With PBEsol+DMFT, we obtain for ZrTiN2 in Pmmn a long-time d-shell moment in the paramagnet (maximum over sites) of 0.112 Bohr magnetons, a largest unscreened (instantaneous) d-shell local moment of 1.429 Bohr magnetons and a mass enhancement m*/m of 1.133.

Calculations on an Er<sub>3</sub>Si<sub>5</sub>/InAs(001) Schottky junction with r2SCAN with HSE06 band edges (remark: this method failed a lab check: a barrier's change between two contacts on one III–V crystal; this method failed a lab check: a barrier's change between two nitrides or other such compounds on Si or Ge; 4f levels left out) yield an electron barrier height of -0.53 eV and a hole barrier height of 0.78 eV.

With WC, we obtain for FeCoAl in P63/mmc a D(E) averaged from about 0.2 eV below to about 0.2 eV above E<sub>F</sub> of 0.901 states/eV per atom, a spin polarization P close to the Fermi level of -37.74 % and a maximum site-projected spin moment of 2.155 Bohr magnetons.

Calculations on KGdS2 in R-3m (temperature: 300) with hybrid DFT (HSE06) (remark: without scattering by spins) yield a largest principal value of the lattice thermal conductivity tensor at 300 K (HSE06, phonon BTE) of 4.85 W/(m K), an orientation-averaged phonon thermal conductivity at 300 K excluding phonon-isotope scattering (BTE with the HSE06 hybrid functional) of 3.97 W/(m K), a 300 K lattice thermal conductivity (LTC) along a from the Peierls–Boltzmann equation using HSE06 of 4.85 W/(m K), a lattice thermal conductivity along the b axis at 300 K from the Boltzmann transport equation with HSE06 of 4.85 W/(m K) and a κ<sub>L</sub>,c (300 K, BTE, HSE06) of 2.06 W/(m K).